| Crystal | Space group | Method | Result |
|---|---|---|---|
| In4Te3 | Pnnm | r2SCAN+rVV10 | crystal density 6.22 g/cm3; decomposition energy ΔEd (compound minus competing phases) -1 meV atom⁻¹; cohesive energy of the solid 2.96 eV atom⁻¹ |
| MnHf(BO3)2 | R-3 | r2SCAN+U | maximum on-site magnetic moment 4.34 μB; Js 0.00 T; energy gain of the FM state over the most stable alternative spin configuration -1 meV per magnetic atom |